First-principles data

Calculations on Ga2CrTe4 (P-3m1) with r2SCAN+rVV10 (remark: metallic, and in good metals electrons carry most of the heat) yield a speed of sound (longitudinal) of 2.91 km s⁻¹, a shear-wave speed cs of 1.44 km s⁻¹, a Debye velocity of 1.61 km s⁻¹, a Debye temp. of 155 K and a κL,min of 0.34 W/(m·K). Calculations on Ni2P5O16 (P2/c) with r2SCAN+U yield a speed of sound (longitudinal) of 5.32 km s⁻¹, a shear-wave speed cs of 3.12 km s⁻¹, a Debye velocity of 3.46 km s⁻¹, a Debye temp. of 440 K and a κL,min of 1.2 W/(m·K).